Computed values

* C40 VSi2: r2SCAN meta-GGA cell volume (Z = 3) 112.4 Å³
* Ti2MnFePt4 [#65]: BEEF-vdW cell volume (16 atoms) 239.2 Å³
* Na2Zn2BiAs [P-4m2]: optB88-vdW cell volume 143.1 Å³, number of formula units Z 1
* Mg2Si2PSb3 [C2]: mBEEF cell volume 437.8 Å³, number of formula units Z 2
* ScZr2Al [#139]: r2SCAN+SOC cell volume 168.8 Å³, number of atoms in the cell 8
* Cs4Be2TeS3 [#26]: HSEsol cell volume 624.2 Å³, number of atoms in the cell 20
* Na2PbNiO4 [#24]: r2SCAN+U cell volume 1880 Å³, number of formula units Z 20, volume per atom 11.75 Å³
* K3Na3Au6As4 [#8]: PET-OMat-S (machine-learned potential) cell volume (32 atoms) 854.3 Å³
* RuAl2 [I4/mmm]: r2SCAN+SOC cell volume (Z = 2) 82.32 Å³
* MgSnZn6O8 [#8]: MACE-MPA-0 (machine-learned potential) cell volume 419.7 Å³, number of atoms in the cell 32
* SnBr2 [#11]: r2SCAN+rVV10 cell volume 205.7 Å³, number of atoms in the cell 6, volume per atom 34.29 Å³
* TaTiMo10 [#12]: HSE06 hybrid DFT cell volume 373.8 Å³, number of formula units Z 2